- Pnma CaZrO3(100) on Fddd Sc2Se3(001): r2SCAN+rVV10 interfacial work of separation 1.34 J/m2, closest atomic contact across the interface 1.92 angstrom, interface dipole -0.274 eV
- Ir(001)/La-terminated X1 oxyorthosilicate-structured La2SiO5(010) interface: r2SCAN+rVV10 with HSE06 band edges n-type barrier height 3.06 eV
- TlPb8O4Br9 [P4/n]: r2SCAN + spin-orbit coupling energy separation of the spin-split valence bands 0.00 meV, VB spin-splitting coefficient α 0.00 eV Å, spin-orbit-induced spin splitting in the conduction band 0.00 meV, conduction-band spin-splitting coefficient α 0.00 eV Å
- MnRh4Zn3 [Pmmm]: DFT (r2SCAN) Mn 3d orbital occupancy per atom 5.5, normalized first moment of the occupied Mn 3d projected density of states about E_F -2.84 eV, Rh 4d orbital occupancy per atom 8.6, normalized first moment of the occupied Rh 4d projected density of states about E_F -2.22 eV, Zn 3d orbital occupancy per atom 10, normalized first moment of the occupied Zn 3d projected density of states about E_F -6.79 eV
- YScTe [P4/nmm]: r2SCAN+rVV10 theoretical band-gap energy (incl. SOC) 0.00 eV
- Ga3AlN4 [Cmc2_1]: hybrid DFT (HSE06) theoretical bandgap 3.8 eV; vs experimental value: Al0.25Ga0.75N (alloy, amorphous): optical gap = 4.1 eV (film, from transmission cutoff near 300 nm, UV-visible transmission)
- Ti6Sn2C [Fm-3m]: DFT (r2SCAN) Fermi-level DOS projected onto Ti 3d orbitals (per eV per Ti atom) 0.47, Fermi-level DOS projected onto Sn 5s orbitals (per eV per Sn atom) 0.001, Fermi-level DOS projected onto Sn 5p orbitals (per eV per Sn atom) 0.011, Fermi-level DOS projected onto C 2p orbitals (per eV per C atom) 0.039
- Pd8B2Sb [C2/m]: DFT (r2SCAN) theoretical bandgap 0.0 eV
- YRu3B2 [P6/mmm]: r2SCAN+rVV10 density 8.82 g/cc, energy relative to the most stable decomposition products -1 meV/atom, E_coh 6.67 eV per atom, density of states at the Fermi level 0.59 per eV per atom
- Mn3FeB4 [Pm], substitutional Cr impurity at the Fe site, 1 out of 4: DFT (r2SCAN) density of electronic states g(E) within roughly 0.4 eV on either side of the Fermi level 0.306 states/eV per atom, spin polarisation of the electronic states near the Fermi level -1.70 %, total spin magnetic moment of the cell 32.8 μB, maximum site-projected spin moment 2.400 μB
- body-centered cubic As: DFT (r2SCAN) N(E_F) 0.52 per eV per atom
- Na2UO2(P2O7) [Pna2_1], O self-interstitial: r2SCAN with HSE06 band edges ZPL position for hole capture by a center of charge -2 2.85 eV, Franck-Condon shift d_FC for capture of a hole by a center of charge -2 0.89 eV, avg. phonon energy (h⁺ capture at q = -2) 76 meV, lower limit on the Huang–Rhys factor for hole capture by a center of charge -2 11.7, classical barrier ΔE_b for non-radiative hole capture in the -2 charge state 1.09 eV, PL peak position for radiative hole capture by the -2 charge state 1.96 eV